First-principles data

Formula & Space group & Case & Functional & Lattice thermal conductivity in its best direction at 300 K by the Boltzmann equation in r2SCAN+U [W/(m K)] & Mean lattice thermal conductivity with one isotope of each element at 300 K by the Boltzmann equation in r2SCAN+U [W/(m K)] & Share of the heat-carrying phonons' scattering that is by four-phonon collisions at 300 K by the Boltzmann equation in r2SCAN+U [%] & Free path beyond which half of the heat is carried at 300 K by the Boltzmann equation in r2SCAN+U [nm] & Lattice thermal conductivity along a at 300 K by the Boltzmann equation in r2SCAN+U [W/(m K)] & Lattice thermal conductivity along b at 300 K by the Boltzmann equation in r2SCAN+U [W/(m K)] \\
\hline
triclinic V$_2$TiAl$_2$O$_{10}$ & #2 & temperature: 300 & r2SCAN+U & 10.48 & 9.21 & 3.0 & 49.8 & 9.70 & 7.42 \\